Within r²SCAN, Pd6PH2 [P4/mmm] is found to have a rigidity modulus of 51 GPa and a Young's modulus of 138 GPa.
Zr3NbC4 [Cmmm] was studied in r²SCAN, where its rigidity modulus equals 191 GPa, its Young's modulus equals 456 GPa, its Poisson ratio (ν) equals 0.20, its density ρ equals 6.86 g/cm3, its bulk modulus −V(∂P/∂V) equals 251 GPa and its universal anisotropy equals 0.02.
Zn₁₁Sr [I4₁/amd] was studied in r²SCAN, where its rigidity modulus equals 58.3 GPa, its Young's modulus equals 141 GPa, its Poisson ratio (ν) equals 0.21, its density ρ equals 7.02 g/cm3, its bulk modulus −V(∂P/∂V) equals 81.6 GPa and its universal anisotropy equals 0.01.
Within r²SCAN, Nb₄Na₂O₁₁ [Cc] is found to have a rigidity modulus of 54.3 GPa, a Young's modulus of 143 GPa, a Poisson ratio (ν) of 0.32, a density ρ of 4.77 g/cm3, a bulk modulus −V(∂P/∂V) of 124 GPa and a universal anisotropy of 1.7. In experiments on Nb4Na2O11 (C2/c), the density is 4.75 g/cm³ (directly measured density).
MnU2N3 [Immm] was studied in r²SCAN, where its rigidity modulus equals 103 GPa, its Young's modulus equals 263 GPa, its Poisson ratio (ν) equals 0.27, its density ρ equals 12.3 g/cm3, its bulk modulus −V(∂P/∂V) equals 189 GPa and its universal anisotropy equals 0.56. Experimentally, MnU2N3 (Immm) has a density of 12.587 g/cm³ (from lattice constants).
Within r²SCAN, Ga₅CoY [P4/mmm] is found to have a rigidity modulus of 61.3 GPa, a Young's modulus of 152 GPa, a Poisson ratio (ν) of 0.24, a density ρ of 6.96 g/cm3, a bulk modulus −V(∂P/∂V) of 96.5 GPa and a universal anisotropy of 0.08.
Ru3IrO8 [Immm] was studied in r²SCAN, where its rigidity modulus equals 107.7 GPa and its Young's modulus equals 285 GPa.
Zn₅Fe₃Ti₄ [P6̄m2] was studied in r²SCAN, where its rigidity modulus equals 71 GPa and its Young's modulus equals 179 GPa.
Within r²SCAN, Co2HfIn [Fm-3m] is found to have a rigidity modulus of 92.8 GPa, a Young's modulus of 230 GPa, a Poisson ratio (ν) of 0.24, a density ρ of 11.2 g/cm3, a bulk modulus −V(∂P/∂V) of 146 GPa and a universal anisotropy of 0.17.
Within r²SCAN, Co₃MnNb₂ [P6₃/mmc] is found to have a rigidity modulus of 72 GPa.
Ir₂KSb₂ [I4/mmm] was studied in r2SCAN+rVV10, where its rigidity modulus equals 29 GPa and its Young's modulus equals 74 GPa.
Sn₂YBa₃O₉ [P3̄m1] was studied in r²SCAN, where its rigidity modulus equals 74.6 GPa, its Young's modulus equals 189 GPa, its Poisson ratio (ν) equals 0.27, its density ρ equals 6.47 g/cm3, its bulk modulus −V(∂P/∂V) equals 138 GPa and its universal anisotropy equals 0.16.
Bi₂Ni₄Zr₃Sb₂ [I4̄2m] was studied in r²SCAN, where its rigidity modulus equals 63.3 GPa, its Young's modulus equals 160 GPa, its Poisson ratio (ν) equals 0.26, its density ρ equals 8.53 g/cm3, its bulk modulus −V(∂P/∂V) equals 111 GPa and its universal anisotropy equals 0.03.
Ru₂Sr₂Si₂C [C2/m] was studied in r²SCAN, where its rigidity modulus equals 46.0 GPa, its Young's modulus equals 113 GPa, its Poisson ratio (ν) equals 0.23, its density ρ equals 5.31 g/cm3, its bulk modulus −V(∂P/∂V) equals 65.1 GPa and its universal anisotropy equals 1.2.
Within r²SCAN, Ca2Ta2O7 [Fd-3m] is found to have a rigidity modulus of 108 GPa and a Young's modulus of 266 GPa.
FeCoGa2 [I4/mmm] was studied in r²SCAN, where its rigidity modulus equals 75.3 GPa, its Young's modulus equals 195 GPa, its Poisson ratio (ν) equals 0.29, its density ρ equals 8.67 g/cm3, its bulk modulus −V(∂P/∂V) equals 154 GPa and its universal anisotropy equals 0.68.